Computed values

PBE+D3(BJ) run on GaSb3SeTe5 (Pm) finished: cell volume = 291.7 Å³, number of atoms in the cell = 10, volume per atom = 29.17 Å³